First-principles data

At the r2SCAN meta-GGA level, orthorhombic Li2NpSe3 in Cmmm shows a mean Li Bader volume of 4.1 Å3, a mean Np Bader volume of 20.2 Å3 and a mean Se Bader volume of 40.0 Å3.
According to r2SCAN meta-GGA, orthorhombic AgGa in Pmmn has a mean Ag Bader volume of 17.8 Å3 and a mean Ga Bader volume of 16.1 Å3.
According to r2SCAN+rVV10, tetragonal SnBiSb2 in P4/mmm has a mean Sn Bader volume of 26.8 Å3, a mean Bi Bader volume of 29.2 Å3 and a mean Sb Bader volume of 32.2 Å3.
At the r2SCAN meta-GGA level, trigonal V3MoGa2C2 in P3m1 shows a mean V Bader volume of 9.5 Å3, a mean Mo Bader volume of 13.5 Å3, a mean Ga Bader volume of 17.4 Å3 and a mean C Bader volume of 10.2 Å3.